We ran r2SCAN on RhGa$_5$ (space group Cmcm) and found that its principal component of the electric field gradient at the rhodium site is 3.18 ×10²¹ V/m² and its electric field gradient asymmetry η at the rhodium nucleus is 0.31.
When Zr2FeNi3 (space group R-3m) is calculated with r2SCAN, the principal component of the electric field gradient at the nickel site is -1.01 ×10²¹ V/m², the electric field gradient asymmetry η at the nickel nucleus is 0.01, the Ni NQCC (absolute value) is 3.98 MHz and the highest ν$_{NQR}$(Ni) is 1.99 MHz.